## 2H-WSe2, complex of O on the Se site and P on the Se site
HSE06 results
remark: shallow levels aren't counted
most positive stable charge state: 0 e
lowest stable charge state q_min: -1 e

## HfB2O5 (space group P4/nbm)
harmonic phonons in HSE06 (as a correction to r2SCAN's) results
average vibrational frequency calculated with the HSE06 hybrid functional: 585 cm^-1
zero-point vibrational energy calculated with HSE06: 108.7 meV/atom
minimum phonon frequency over cell-doubling q-points from HSE06 (negative values denote imaginary frequencies): 46 cm^-1
maximum phonon frequency (HSE06): 1714 cm^-1